Calculations on 2H-tantalum diselenide with optB86b-vdW yield a unit-cell volume of 133.4 Å³, a number of atoms in the cell of 6 and a volume per atom of 22.24 Å³.
With r²SCAN, we obtain for WMo₂Si₂C₅ (P3m1) a unit-cell volume (10 atoms) of 118.0 Å³ and a volume per atom of 11.80 Å³.
With r2SCAN+D4, we obtain for LiSb₃O₄F₂ (Amm2) a unit-cell volume (20 atoms) of 302.9 Å³.
Calculations on TiPd₂ (I4/mmm) with AM05 yield a unit-cell volume of 89.19 Å³, a number of formula units Z of 2 and a volume per atom of 14.87 Å³.